1. orthorhombic S in No. 19: r2SCAN+rVV10 shifted to the HSE06 gap computed absorption onset energy minus bandgap 0.32 eV, E$_{onset}$ (direct absorption, α = 10/μm) 3.48 eV, optical absorption coefficient for vertical transitions at a wavelength of 589 nm 0.00 per μm, theoretical maximum power conversion efficiency of a 0.5 μm thick solar cell from direct absorption 6.8 %